Computed values

Task: estimate the DFT (r2SCAN) result for triclinic LiBaMg₂AlSi₃O₁₀F₂ (P1, #1).
Answer: energy above hull 7 meV/atom, cohesive energy 5.97 eV/atom and density 3.51 g/cm³

Task: estimate the DFT (r2SCAN) result for triclinic NiNp₃O₁₀ (P1̄, #2).
Answer: energy above hull 0.0 meV/atom, cohesive energy 6.03 eV/atom, density 7.88 g/cm³ and formation energy with spin-orbit coupling -2.777 eV/atom

Task: estimate the DFT (r2SCAN) result for perovskite LaZrO₂N.
Answer: energy above hull 19 meV/atom, cohesive energy 7.06 eV/atom and density 6.51 g/cm³

Task: estimate the r2SCAN+U result for Mg3NiO4 (Pm-3m).
Answer: energy above hull 0.0 meV/atom and density 4.38 g/cm³

Task: estimate the r2SCAN+rVV10 result for C18H38N4O7 (C2).
Answer: energy above hull 85 meV/atom, cohesive energy 4.38 eV/atom and density 1.29 g/cm³

Task: estimate the r2SCAN+rVV10 result for orthorhombic AuICl₂ (Pnma, #62).
Answer: energy above hull 32 meV/atom, cohesive energy 2.30 eV/atom, density 5.50 g/cm³ and formation energy with spin-orbit coupling -0.332 eV/atom

Task: estimate the r2SCAN+rVV10 result for K2Yb2BiAs (P4mm).
Answer: energy above hull 93 meV/atom, cohesive energy 2.87 eV/atom, density 5.52 g/cm³ and formation energy with spin-orbit coupling -0.855 eV/atom

Q: What does r2SCAN+rVV10 give for RuBr4F6 (P21/c)?
A: The energy above hull is 0.0 meV/atom, the cohesive energy is 2.86 eV/atom and the density is 4.18 g/cm³.

Q: What does DFT (r2SCAN) give for orthorhombic Ta₃O₇F (Cmmm, #65)?
A: The energy above hull is 62 meV/atom, the cohesive energy is 7.16 eV/atom, the density is 8.36 g/cm³ and the formation energy with spin-orbit coupling is -3.094 eV/atom.

Task: estimate the r2SCAN+rVV10 result for KCuThSeS2 (Cmcm).
Answer: energy above hull 5 meV/atom, cohesive energy 5.00 eV/atom, density 5.12 g/cm³ and formation energy with spin-orbit coupling -1.626 eV/atom

Task: estimate the r2SCAN+U result for orthorhombic CsK₂PuO₅ (Immm, #71).
Answer: energy above hull 0.0 meV/atom and density 5.20 g/cm³

Task: estimate the r2SCAN+U result for tetragonal CdV₂O₄ (I4₁/a, #88).
Answer: energy above hull 0.0 meV/atom and density 5.59 g/cm³
Experiment gives CdV2O4 (Fd-3m) a density of 5500 kg/m³.